DFT results

tetragonal Cr₂Pt₃ intermetallic (I4/mmm); PBEsol; cell volume 135.0 Å³; number of atoms in the cell 10
2H-CuInO2 (P63/mmc); PET-MAD-S 1.6 (machine-learned potential); cell volume (8 atoms) 109.2 Å³
monoclinic TiGe₂O₆ (C2); SevenNet-l3i5+D3(BJ) (machine-learned potential); cell volume 272.6 Å³; number of formula units Z 2
monoclinic PdAg₄ intermetallic (C2/m); r2SCAN; cell volume 168.7 Å³; number of formula units Z 2
Sr5CaAg4Zn2 (C2/m); r2SCAN+D3(BJ); cell volume (24 atoms) 669.2 Å³; volume per atom 27.88 Å³
CsRbCu4F12 (I-4m2); r2SCAN+rVV10; cell volume 517.0 Å³; number of formula units Z 2
tetragonal Al₂GaPAs₂ (I4̄m2); PET-MAD-S 1.6 (machine-learned potential); cell volume 265.0 Å³; number of formula units Z 2
modderite (CoAs); PET-OMat-S (machine-learned potential); cell volume 107.5 Å³; number of atoms in the cell 8; volume per atom 13.44 Å³
double perovskite AgTlCs₂Br₆; r2SCAN+rVV10; cell volume (Z = 4) 1348 Å³; volume per atom 33.69 Å³
rhombohedral Ag₃NO₃Se (R3c); PBEsol; cell volume (hexagonal axes) 704.1 Å³; number of formula units Z 6
monoclinic Mg₂Ge₂As₃P (C2); PBEsol; cell volume 382.8 Å³; number of atoms in the cell 16
cubic CaLaAuZn intermetallic (F4̄3m); AM05; cell volume 383.0 Å³; number of atoms in the cell 16
Si; PBE; cell volume (8 atoms) 163.1 Å³
tetragonal praseodymium cobalt germanide (PrCoGe₃) (I4mm); r2SCAN; cell volume 183.1 Å³; number of atoms in the cell 10
orthorhombic WMoRu₅Ir intermetallic (Amm2); MACE-MPA-0 (machine-learned potential); cell volume 232.4 Å³; number of formula units Z 2; volume per atom 14.53 Å³
InAl3As3Sb (P3m1); LAK; cell volume 214.7 Å³; number of atoms in the cell 8
TiIrSi2 (P21/m); PBEsol; cell volume (8 atoms) 111.6 Å³; volume per atom 13.95 Å³
rhombohedral yttrium titanium tin oxide (Y₄Ti₃SnO₁₄) (R3̄m); TPSS; cell volume (hexagonal axes, Z = 3) 800.8 Å³
cubic cesium palladium fluoride (CsPdF₃) (Pm3̄m); r2SCAN; cell volume (5 atoms) 85.45 Å³
SrB2Se4 (Cc); r2SCAN; cell volume (28 atoms) 660.8 Å³
orthorhombic scandium titanium nitride (Sc₂TiN) (Immm); PBEsol; cell volume (Z = 2) 131.8 Å³
monoclinic zirconium osmium palladium arsenide (Zr₂OsPdAs₂) (P2₁/m); PBEsol; cell volume (12 atoms) 198.4 Å³
zincblende ScN; PBEsol; cell volume 113.8 Å³; number of formula units Z 4
tetragonal HfZr₃Pt₂ intermetallic (P4mm); PBEsol; cell volume 115.4 Å³; number of formula units Z 1; volume per atom 19.24 Å³